First-principles data

Formula; Symmetry; Method; Average Bader volume of W [Å^3]; Average Bader volume of Mo [Å^3]
tetragonal W2Mo; I4/mmm, no. 139; DFT-r2SCAN; 16.3; 14.9